r2SCAN run on Ba₃In₂O₆ (I4/mmm) finished: formation energy = -2.45 eV/atom
r2SCAN run on GaMgRu (Amm2) finished: mean Bader basin volume (Mg) = 5.5 Å³, mean Bader basin volume (Ru) = 22.9 Å³, mean Bader basin volume (Ga) = 16.7 Å³
r2SCAN+rVV10 run on BiCsNa (P1̄) finished: electron effective mass = 0.23 m_e
r2SCAN run on PdPrSn (Pnma) finished: colour CIELAB (L*) = 71, colour CIELAB (a*) = 1, colour CIELAB (b*) = 4, colour CIELAB (C*) = 4
r2SCAN+U+rVV10 run on Cl₈Mo₂N (P2/c) finished: distance to the next valence band of its spin = 0.00 eV
r2SCAN run on AuGa₂Mg₆ (P6̄2m) finished: shear modulus = 30.0 GPa, Young's modulus = 76.2 GPa, Poisson ratio = 0.27, density = 4.55 g/cm³, hydrostatic bulk modulus = 53.9 GPa, universal anisotropy index = 0.47
r2SCAN run on Rh₂SrZn₂ (I4/mmm) finished: field gradient Vzz (Sr) = 1.54 ×10²¹ V/m², field gradient's asymmetry (Sr) = 0.00, quadrupole coupling size (Sr) = 11.3 MHz, highest NQR line (Sr) = 1.89 MHz
r2SCAN+DMFT at 600 K with a fixed double counting run on Ni₃Pd₅Se (Amm2), double counting: fixed, bands: r2scan, kelvin: 600 finished: magnetic ions' share of the states at the poorer edge of the gap by DMFT, taken as 0 if there is no gap or a wide band sets it = 0.00 %
r2SCAN with spin–orbit coupling run on AsAuSe (Pca2₁) (remark: The undoped crystal's own electrons and holes change the coefficient by 10 μV/K or more up to 10¹⁹ per cm³ at 600 K and up to 10¹⁹ at 900 K, and the second set's often at heavier doping and lower temperature too. Those values, of which some even have their sign reversed, hang on the gap, and on giving electrons and holes the same relaxation time. r2SCAN usually makes a gap too narrow. HSE06 gives these bands a gap of 0.71 eV) finished: undoped Seebeck coefficient (c, 300 K) = -372 μV/K, undoped Seebeck coefficient (c, 600 K) = -202 μV/K, undoped Seebeck coefficient (c, 900 K) = -136 μV/K
r2SCAN run on RuScSi (P6̄2m), (101̄1) facet finished: surface energy = 2.24 J/m2
r2SCAN run on AuCuMnZn (F4̄3m) finished: log moment slope with log volume = 0.40, hydrostatic bulk modulus = 122 GPa
DD-RSH-CAM run on BeHg₂Te₃ (Cmc2₁), Te(Hg) (remark: further charges may be stable) finished: transition level above valence band (+2/+1) = 0.14 eV, transition level below conduction band (+2/+1) = 1.29 eV, transition level above valence band (+1/0) = 0.22 eV, transition level below conduction band (+1/0) = 1.21 eV, transition level above valence band (0/-2) = 1.09 eV, transition level below conduction band (0/-2) = 0.34 eV